Simulation summary

orthorhombic VNiC (space group Pmma, no. 51) / r²SCAN (remark: the magnetic order is undecided) / net moment per formula unit 0.7 μB
V3Sb2 (space group P21/m) / r2SCAN+rVV10 / net moment m per formula unit 0.00 μB
cubic LiEu4B3N6 (space group Im-3m, no. 229) / r²SCAN / magnetic moment 28.0 μB/formula unit
tetragonal Li3Pd2ZnGe2 (space group P-4m2, no. 115) / r²SCAN / net moment per formula unit 0.00 μB